Ni2CuS6 (space group C2/m) | PBEsol+DMFT | electronic specific heat coefficient 20.718 mJ/(mol K²)
GdRuB2 (space group Pnma) | DFT-r2SCAN | E_hull 11 meV atom⁻¹ | cohesive energy of the solid 6.26 eV per atom | DOS at the Fermi level 0.57 per eV per atom | Sommerfeld parameter γ from the bare DOS at EF 5.36 mJ/(mol K²) | ρ 9.20 g/cc
Y2Ni3RuGe4 (space group P-4m2) | DFT-r2SCAN | E_hull 0.0 meV atom⁻¹ | cohesive energy of the solid 5.12 eV per atom | DOS at the Fermi level 0.34 per eV per atom | Sommerfeld parameter γ from the bare DOS at EF 8.1 mJ/(mol K²) | ρ 7.69 g/cc
Pd-doped Ni3Al4 (Pd on 7/24 Ni sites) | DFT-r2SCAN | volume change relative to the constituent elements -3.40 % | formation energy -0.690 eV/atom | ΔE vs. competing phases 0.026 eV/atom